Computed values

Calculations on K2Mo6Se3S3 (space group P-6, No. 174) with r2SCAN+rVV10 yield a unit-cell volume of 303.8 Å³ and a number of formula units Z of 1.
Calculations on ZnSc2O (space group R-3m, No. 166) with HSE06 yield a unit-cell volume (hexagonal axes) of 184.5 Å³ and a number of formula units Z of 3.
With PET-OMat-S (machine-learned potential), we obtain for Ga2Al3P3As2 (space group Imm2, No. 44) a unit-cell volume of 438.0 Å³, a number of formula units Z of 2 and a volume per atom of 21.90 Å³.
With r²SCAN, we obtain for HgN2 (space group C2/m, No. 12) (remark: doubtful: two programs disagree under PBEsol) a unit cell volume (6 atoms) of 157.5 Å³ and a volume per atom of 26.25 Å³.
With r2SCAN+U, we obtain for GdRhTiO5 (space group Pbam, No. 55) a volume of the conventional unit cell (32 atoms) of 379.5 Å³.
Calculations on Ta4Al23 (space group P63/mmc, No. 194) with HSE12s yield a cell volume (54 atoms) of 928.0 Å³.
With HISS, we obtain for Ca4Ru4B3C (space group I4mm, No. 107) a cell volume of 507.1 Å³ and a number of formula units Z of 2.
With PET-MAD-S 1.6 (machine-learned potential), we obtain for In5GaP6 (space group P31m) a volume of the conventional unit cell (12 atoms) of 296.7 Å³.
With PBE, we obtain for HfTiSi4 (space group F222, No. 22) a volume of the conventional unit cell of 368.0 Å³ and a number of formula units Z of 4.
With LDA, we obtain for P (space group Pm-3m, No. 221) a unit-cell volume of 14.05 Å³ and a number of atoms in the cell of 1.
With r²SCAN, we obtain for La3Cu2In4 (space group C2/m, No. 12) a unit-cell volume (18 atoms) of 466.9 Å³.
Calculations on CdZnHf4O10 (space group Amm2, No. 38) with PBEsol yield a unit cell volume of 437.9 Å³ and a number of formula units Z of 2.
Calculations on Yb2SiO4 (space group Fddd) with r²SCAN yield a unit-cell volume of 747.6 Å³, a number of atoms in the cell of 56 and a volume per atom of 13.35 Å³.
With EAM (force field), we obtain for Fe7Co (space group Im-3m, No. 229) a cell volume V of 186.2 Å³ and a number of atoms in the cell of 16.
Calculations on Co3Ir3Ni2Si4 (space group I-42m, No. 121) with vdW-DF3-opt1 yield a unit cell volume (24 atoms) of 315.5 Å³ and a volume per atom of 13.15 Å³.
With r²SCAN, we obtain for Zr2Ir2Sn (space group Immm, No. 71) a cell volume of 191.7 Å³, a number of atoms in the cell of 10 and a volume per atom of 19.17 Å³.
With WC, we obtain for Zn2HgSe2Te (space group Cm) a cell volume (12 atoms) of 312.5 Å³.
With PBEsol, we obtain for Ca2LaTaN4 (space group I-4m2, No. 119) a conventional cell volume (Z = 2) of 225.0 Å³.
Calculations on La2CoZrO6 (space group Fm-3m, No. 225) with MACE-MPA-0 (machine-learned potential) (remark: not the ground state) yield a volume of the conventional unit cell of 531.4 Å³ and a number of formula units Z of 4.
With PBEsol, we obtain for La2Ni2Zn (space group Immm, No. 71) a volume of the unit cell of 195.5 Å³ and a number of formula units Z of 2.
Calculations on AlSb (space group F-43m, No. 216) with PBEsol yield a unit cell volume (8 atoms) of 236.9 Å³.
With r²SCAN, we obtain for ScHf2Sn (space group P4/mmm) a conventional cell volume of 86.76 Å³, a number of atoms in the cell of 4 and a volume per atom of 21.69 Å³.
With r²SCAN, we obtain for CdSnAs2 (space group R-3m, No. 166) a conventional cell volume (hexagonal axes) of 273.9 Å³ and a number of atoms in the cell of 12.
Calculations on HAsTe3 (space group R-3, No. 148) with PBE+D3 yield a unit cell volume (hexagonal axes) of 717.0 Å³, a number of atoms in the cell of 30 and a volume per atom of 23.90 Å³.